Calculated properties

## lanthanum lutetium oxide in P-6m2
r2SCAN+D3(BJ) results
unit cell volume (5 atoms): 99.22 Å³

## TiTa4Re5 in P4/mmm
hybrid DFT (HSE06) results
cell volume: 158.8 Å³
number of formula units Z: 1

## V2NP in P6_3/mmc
DFT (LDA) results
volume of the unit cell: 83.48 Å³
number of formula units Z: 2

## Zn2TiSnO6 in C2/m
MACE-MPA-0 (machine-learned potential) results
cell volume V (Z = 2): 253.1 Å³

## thortveitite-type cadmium pyrovanadate
MACE-MPA-0 (machine-learned potential) results
unit cell volume: 329.1 Å³
number of formula units Z: 2

## Cs3KHf2O6 in Pmc2_1
DFT (r2SCAN) results
cell volume: 495.8 Å³
number of formula units Z: 2

## Ca3Ag6Sn5Si in Fmm2
PET-MAD-S 1.6 (machine-learned potential) results
unit cell volume (60 atoms): 1418 Å³

## Dy5Tc(BO3)6 in P-1
DFT (r2SCAN) results
unit cell volume (30 atoms): 342.3 Å³

## Ca3As2O8 in R-3m
SevenNet-l3i5 (machine-learned potential) results
volume of the conventional unit cell (hexagonal axes): 512.6 Å³
number of formula units Z: 3
volume per atom: 13.14 Å³

## Rb3LaI3Br3 in C2/c
r2SCAN+rVV10 results
unit-cell volume (Z = 8): 3364 Å³
volume per atom: 42.05 Å³

## TaMoS3Te in P3m1
SCAN+rVV10 results
unit cell volume (Z = 1): 121.4 Å³

## RbKAl2Cl8 in Cmmm
DFT (LDA) results
volume of the unit cell (24 atoms): 591.6 Å³
volume per atom: 24.65 Å³

## BaLaLi10 in Pmmm
DFT (PBEsol) results
unit cell volume (Z = 1): 312.1 Å³
volume per atom: 26.00 Å³

## Ru2Ni3Al2Si3 in Amm2
DFT (r2SCAN) results
unit cell volume: 235.6 Å³
number of formula units Z: 2
volume per atom: 11.78 Å³

## Cd5Ni2O8 in Immm
r2SCAN+U results
unit cell volume (Z = 2): 375.9 Å³
volume per atom: 12.53 Å³

## (H3O)2KAlF6 in Pa-3
DFT (r2SCAN) results
unit-cell volume (Z = 4): 636.8 Å³
volume per atom: 9.950 Å³

## KBPO4F in Cc
DFT (r2SCAN) results
conventional cell volume: 374.1 Å³
number of atoms in the cell: 32

## Sc2Ge2O7 in Fd-3m
DFT (r2SCAN) results
unit cell volume: 887.0 Å³
number of atoms in the cell: 88

## LiAu(OH)2 in Ibam
r2SCAN+D4 results
cell volume V: 264.0 Å³
number of formula units Z: 4
volume per atom: 11.00 Å³

## CsAlTe2 in C2/c
r2SCAN+D3(BJ) results
unit-cell volume (Z = 4): 645.9 Å³

## Ba2SrAu in Cmcm
DFT (r2SCAN) results
volume of the conventional unit cell: 738.2 Å³
number of atoms in the cell: 16

## Ti4ZrRh in P4/mmm
HISS results
cell volume (6 atoms): 103.0 Å³

## Na2NiBr4 in Cmmm
r2SCAN+rVV10 results
volume of the unit cell (14 atoms): 373.1 Å³

## V3C in Cmcm
PET-OMAD-S (machine-learned potential) results
unit-cell volume (Z = 4): 168.3 Å³